Simulation summary

orthorhombic Hg₃Cd₃Se₂Te₄ (space group Pmm2) | PET-MAD-S 1.6 (machine-learned potential) | unit-cell volume (Z = 1): 398.5 Å³ | volume per atom: 33.21 Å³
orthorhombic BaCdCr₄O₈ (space group Imm2) | PBE+U | unit-cell volume (Z = 2): 404.0 Å³
rhombohedral RbNa₂BiBr₆ (space group R3) | DFT-PBEsol | unit-cell volume (hexagonal axes, Z = 3): 1024 Å³ | volume per atom: 34.13 Å³
InAlPAs (space group Pmm2) | DFT-PBEsol | unit-cell volume: 192.1 Å³ | number of formula units Z: 2
H-phase Ti₂AlN | MACE-MPA-0 (machine-learned potential) | unit-cell volume (8 atoms): 105.5 Å³
tetragonal Hf₅TiCr₂N₈ (space group I4/mmm) | DFT-PBEsol | unit-cell volume: 338.9 Å³ | number of atoms in the cell: 32
orthorhombic MoCl₃ (space group Pmmn) | DFT (r2SCAN) | unit-cell volume (Z = 4): 427.8 Å³ | volume per atom: 26.74 Å³
cubic ReTe₂ (space group Pa3̄) | MACE-MPA-0 (machine-learned potential) | unit-cell volume: 278.8 Å³ | number of atoms in the cell: 12
LuZn2 (space group Imma) | DFT (r2SCAN) | unit-cell volume (12 atoms): 222.0 Å³
Ag7Cu2 (space group P-1) | DFT (r2SCAN) | unit-cell volume: 144.4 Å³ | number of formula units Z: 1
rhombohedral CaGa₂P₂O₇ (space group R32) | DFT-PBEsol | unit-cell volume (hexagonal axes): 529.3 Å³ | number of formula units Z: 3
MgZnNI (space group R3m) | DFT-PBE | unit-cell volume (hexagonal axes): 210.7 Å³ | number of atoms in the cell: 12
monoclinic In₈Se₅S₃ (space group Cm) | MACE-MPA-0+D3(BJ) (machine-learned potential) | unit-cell volume: 932.9 Å³ | number of formula units Z: 2
cubic FeS (space group Fm3̄m) | PET-OMat-S (machine-learned potential) (remark: not the ground state) | unit-cell volume: 115.9 Å³ | number of atoms in the cell: 8
calcite CaCO3 (space group R-3c) | DFT (r2SCAN) | unit-cell volume (hexagonal axes): 370.3 Å³ | number of formula units Z: 6
calcite-type InBO₃ | DFT-PBE | unit-cell volume (hexagonal axes): 326.8 Å³ | number of formula units Z: 6